DFT results

Q: What does DFT-r2SCAN give for Sr2TmRuO6 (space group P21/c) (remark: 4f levels left out; 4f moments left out)?
A: The dE_g/dP is -5.1 meV/GPa, the calculated V(dE_g/dV) is 0.79 eV, the calculated dE_g^dir/d ln V is 0.68 eV, the log-log slope of magnetic moment versus volume is 0.11 and the bulk modulus (K) is 157 GPa.

Q: What does r2SCAN+U give for La2NiGaO6 (space group C2/m)?
A: The dE_g/dP is -23.6 meV/GPa, the calculated V(dE_g/dV) is 3.87 eV, the calculated dE_g^dir/d ln V is 0.83 eV, the log-log slope of magnetic moment versus volume is 1.41 and the bulk modulus (K) is 164 GPa.

Task: estimate the DFT-r2SCAN result for Cu2ZrTe2S (space group C2/m, monoclinic).
Answer: dE_g/dP -56.9 meV/GPa, calculated V(dE_g/dV) 2.55 eV, calculated dE_g^dir/d ln V 1.74 eV and bulk modulus (K) 44.8 GPa

Task: estimate the r2SCAN+rVV10 result for BaCaAs2 (space group P-62m, hexagonal).
Answer: dE_g/dP -9.1 meV/GPa, calculated V(dE_g/dV) 0.40 eV, calculated dE_g^dir/d ln V 1.19 eV and bulk modulus (K) 43.8 GPa

Q: What does r2SCAN+rVV10 give for CoAu2(CN)8·8H2O (space group P-1, triclinic)?
A: The dE_g/dP is -18.1 meV/GPa, the calculated V(dE_g/dV) is 0.32 eV, the calculated dE_g^dir/d ln V is 0.28 eV, the log-log slope of magnetic moment versus volume is -0.04 and the bulk modulus (K) is 17.4 GPa.

Q: What does DFT-r2SCAN give for Ca10Al6Ge9 (space group R-3m, rhombohedral)?
A: The dE_g/dP is -1.9 meV/GPa, the calculated V(dE_g/dV) is 0.10 eV, the calculated dE_g^dir/d ln V is -0.66 eV and the bulk modulus (K) is 52.6 GPa.

Q: What does DFT-r2SCAN give for RbLuO2 (space group R-3m, rhombohedral)?
A: The dE_g/dP is -6.1 meV/GPa, the calculated V(dE_g/dV) is 0.57 eV and the bulk modulus (K) is 93.6 GPa.

Task: estimate the DFT-r2SCAN result for anti-bixbyite Be3N2.
Answer: dE_g/dP 5.0 meV/GPa, calculated V(dE_g/dV) -1.13 eV, calculated dE_g^dir/d ln V -1.13 eV and bulk modulus (K) 227 GPa

Q: What does r2SCAN+rVV10 give for CH5FO4PSc (space group P212121, orthorhombic)?
A: The dE_g/dP is 38.7 meV/GPa, the calculated V(dE_g/dV) is -0.89 eV, the calculated dE_g^dir/d ln V is -0.89 eV and the bulk modulus (K) is 23.1 GPa.

Q: What does DFT-r2SCAN give for BiZrTaO6 (space group P-31c)?
A: The dE_g/dP is -26.8 meV/GPa, the calculated V(dE_g/dV) is 3.65 eV and the bulk modulus (K) is 136 GPa.

Task: estimate the r2SCAN+rVV10 result for Sr2AgSb (space group Fm-3m, cubic).
Answer: dE_g/dP -26.1 meV/GPa, calculated V(dE_g/dV) 1.00 eV, calculated dE_g^dir/d ln V -1.12 eV and bulk modulus (K) 38.4 GPa

Task: estimate the r2SCAN+U result for MnSnF4 (space group P-1).
Answer: dE_g/dP -202 meV/GPa, calculated V(dE_g/dV) 4.75 eV, calculated dE_g^dir/d ln V 5.36 eV, log-log slope of magnetic moment versus volume 0.03 and bulk modulus (K) 23.5 GPa

Task: estimate the DFT-r2SCAN result for Mg2RhO2(BO3) (space group Pbam, orthorhombic).
Answer: dE_g/dP 15.8 meV/GPa, calculated V(dE_g/dV) -2.75 eV, calculated dE_g^dir/d ln V -1.94 eV and bulk modulus (K) 174 GPa

Q: What does r2SCAN+rVV10 give for BiAsTe3 (space group P21/m, monoclinic)?
A: The dE_g/dP is -55.9 meV/GPa, the calculated V(dE_g/dV) is 1.62 eV, the calculated dE_g^dir/d ln V is 1.67 eV and the bulk modulus (K) is 28.9 GPa.

Q: What does DFT-r2SCAN give for MgGe2Se3 (space group Immm, orthorhombic)?
A: The dE_g/dP is -41.0 meV/GPa, the calculated V(dE_g/dV) is 2.60 eV, the calculated dE_g^dir/d ln V is 2.67 eV and the bulk modulus (K) is 63.5 GPa.

Task: estimate the DFT-r2SCAN result for Ba2GeS3F2 (space group Pnma).
Answer: dE_g/dP 0.3 meV/GPa, calculated V(dE_g/dV) -0.01 eV, calculated dE_g^dir/d ln V -1.48 eV and bulk modulus (K) 44.4 GPa